{"formula": "SnSr3Te4", "sg": "No. 123", "xc": "HSE06+SOC", "undoped conductivity over relaxation time (a, 600 K) [×10¹⁸ per Ω m s]": 0.00052, "undoped conductivity over relaxation time (a, 900 K) [×10¹⁸ per Ω m s]": 0.026}
{"formula": "Ti4BaO9", "sg": "No. 59", "case": "Mn-on-Ti substitution, site 4e at 0.25 0.63 0.25, in the growth that favours it most", "xc": "r2SCAN with HSE06 band edges", "remark": "further charges may be stable", "formation energy with Fermi level at valence band top (charge -1) [eV]": 3.10, "formation energy with Fermi level at valence band top (charge -2) [eV]": 6.54}
{"formula": "Sc4GePTe2", "sg": "No. 10", "xc": "DFT-r2SCAN", "states at the Fermi level per eV per atom of its element (Sc 3d)": 0.57, "states at the Fermi level per eV per atom of its element (Ge 4s)": 0.002, "states at the Fermi level per eV per atom of its element (Ge 4p)": 0.067, "states at the Fermi level per eV per atom of its element (P 3p)": 0.036, "states at the Fermi level per eV per atom of its element (Te 5s)": 0.002, "states at the Fermi level per eV per atom of its element (Te 5p)": 0.060}
{"formula": "SnPb2SSe2", "sg": "No. 164", "xc": "DFT-r2SCAN", "remark": "doubtful: the gap is so narrow that the bands may be inverted", "hole mass (harmonic mean over directions) [m_e]": 0.099}
{"formula": "Mg3CdTe4", "sg": "P-4m2", "case": "holes", "xc": "r2SCAN+SOC", "Seebeck coefficient at 900 K (doping 1e+18 per cm³) [μV/K]": 680, "Seebeck coefficient at 900 K (doping 1e+19 per cm³) [μV/K]": 482, "Seebeck coefficient at 900 K (doping 1e+20 per cm³) [μV/K]": 287, "Seebeck coefficient at 900 K (doping 1e+21 per cm³) [μV/K]": 123}
{"formula": "Rb2SrTe2O6", "sg": "No. 166", "xc": "r2SCAN shifted to the HSE06 gap", "refractive index at 589 nm (across c)": 1.86, "refractive index at 589 nm (along c)": 1.70}
{"formula": "MgCa2O3", "sg": "No. 71", "xc": "r2SCAN shifted to the HSE06 gap", "onset of direct absorption at 1 per μm [eV]": 5.89, "calculated onset above band gap [eV]": 0.04, "onset of direct absorption at 10 per μm [eV]": 6.21, "direct absorption at 589 nm [per μm]": 0.00, "efficiency of an ideal solar cell 0.5 μm thick by direct absorption [%]": 0.0}
{"formula": "Ti6CN", "sg": "C2/m", "xc": "DFT-r2SCAN", "interband ε2 (0.5 eV)": 25, "interband ε2 (0.75 eV)": 21, "interband ε2 (1 eV)": 30, "interband ε2 (1.25 eV)": 27, "interband ε2 (1.5 eV)": 27, "interband ε2 (2 eV)": 18}
{"formula": "Ta2TiSi", "sg": "No. 63", "xc": "DFT-r2SCAN", "shear modulus [GPa]": 67.8, "Young's modulus [GPa]": 181, "Poisson ratio": 0.33, "density [g/cm³]": 10.8, "hydrostatic bulk modulus [GPa]": 178, "universal anisotropy index": 0.95}
{"formula": "VPbTl2Cl6", "sg": "No. 2", "xc": "r2SCAN+U+rVV10", "hole mass (at 8° from b) [m_e]": 4.5, "hole mass (at 14° from the normal to the bc plane) [m_e]": 21}
{"formula": "Ga4AgBa2Si3", "sg": "No. 115", "xc": "DFT-r2SCAN", "reflectance (450 nm) [%]": 56, "reflectance (550 nm) [%]": 55, "reflectance (633 nm) [%]": 59, "reflectance (650 nm) [%]": 60}
{"formula": "TaTi4Ba5O15", "sg": "No. 65", "xc": "r2SCAN+U", "states at the Fermi level [per eV per atom]": 0.093}
{"formula": "Ni6BaAs2", "sg": "No. 123", "xc": "DFT-r2SCAN", "states at the Fermi level per eV per atom of its element (Ba 5d)": 0.25, "states at the Fermi level per eV per atom of its element (Ni 3d)": 0.96, "states at the Fermi level per eV per atom of its element (As 4s)": 0.016, "states at the Fermi level per eV per atom of its element (As 4p)": 0.38}
{"formula": "IrRh2", "sg": "No. 139", "xc": "DFT-r2SCAN", "colour CIELAB (L*)": 92, "colour CIELAB (a*)": -2, "colour CIELAB (b*)": 3, "colour CIELAB (C*)": 3}
{"formula": "MnAgRbBr6", "sg": "No. 149", "xc": "DFT-HSE06", "sizes of the largest moments within atomic spheres (Mn) [μB]": 4.47, "sizes of the largest moments within atomic spheres (Ag) [μB]": 0.44, "sizes of the largest moments within atomic spheres (Br) [μB]": 0.17}
{"formula": "SrIn2P2", "sg": "P63/mmc", "xc": "r2SCAN+rVV10", "mean phonon frequency (Sr) [cm-1]": 118, "mean phonon frequency (In) [cm-1]": 115, "mean phonon frequency (P) [cm-1]": 257}